1. ScPd2Ga (Fm-3m): r2SCAN (remark: has imaginary modes; without LO-TO splitting) top zone-centre optical mode 234 cm⁻¹